[r²SCAN] Th3Ni3Sb4 in P-4m2: unit cell volume (Z = 2) = 464.8 Å³, volume per atom = 23.24 Å³